Calculated properties

GaAlN2 (gallium aluminum nitride) in P3m1, O_N, 1b site (1/3, 2/3, 0.87), under the growth conditions most favorable for the defect by r²SCAN with HSE06 band edges (remark: further charges may be stable) => formation energy with Fermi level at valence band top (charge +1) -1.68 eV, formation energy with Fermi level at valence band top (charge -1) 6.59 eV
MgCd4S5 in I-4, holes by r²SCAN with spin–orbit coupling => Seebeck coefficient at 600 K (doping 1e+18 per cm³) 715 μV/K, Seebeck coefficient at 600 K (doping 1e+19 per cm³) 517 μV/K, Seebeck coefficient at 600 K (doping 1e+20 per cm³) 321 μV/K, Seebeck coefficient at 600 K (doping 1e+21 per cm³) 140 μV/K
Ca-Ag-Al compound CaAg7Al5 in Imm2 by r2SCAN meta-GGA => interband ε2 (3 eV) 10, interband ε2 (5 eV) 4.4
La2OSeF2 in R-3m by AM05 => hole mass (harmonic mean over directions) 1.196 m_e
Zr-Mn-Pt compound Zr3Mn2Pt in P4/mmm by r2SCAN meta-GGA => resistivity times mean free path along worst axis 71.4 ×10⁻¹⁶ Ω m²
Na2TeBr4I2 in C2/m by PET-OMAD-S+D3(BJ) (machine-learned potential) => lowest optical phonon at the zone centre (negative if imaginary) 24.91 cm⁻¹
Lu-Pd-Bi compound Lu5Pd2Bi in I4/mcm by r²SCAN+rVV10 => share of the equilibrium shape on {001} 14 %
KCmMo2O8 in I-4 by r2SCAN meta-GGA => sizes of spin moments (with spin-orbit coupling, Cm) 6.37 μB
LaBiO4 in P21/c by r2SCAN meta-GGA => strongest infrared line 291 cm-1, strongest infrared line's intensity 837 km/mol, total infrared intensity 5202 km/mol, highest polar longitudinal frequency 652 cm-1
ZrSi2-type TiGe2 by r2SCAN meta-GGA => phonon energy below which half of the resistivity at 77 K lies 19 meV
a-SiN1.333, Yb_Si, site-mean value, Fermi energy at the valence band edge, chemical potentials set by face-centered cubic ytterbium and by elemental silicon by r2SCAN meta-GGA (remark: the same calculation in HSE06 failed its lab check in oxides; a learned potential made the glass) => formation energy (charge 0) 1.14 eV, formation energy (charge -1) 1.51 eV, formation energy (charge -2) 4.12 eV
SrCu2Te2 in I4/mmm by PET-MAD-S 1.6+D3(BJ) (machine-learned potential) (remark: doubtful: the cell is unstable against strain in DFT) => shear modulus (Hill average) 14.62 GPa, Young's modulus (Hill average) 40.21 GPa, elastic constant C11 112.5 GPa, elastic constant C12 16.72 GPa, elastic constant C13 32.43 GPa, elastic constant C33 94.35 GPa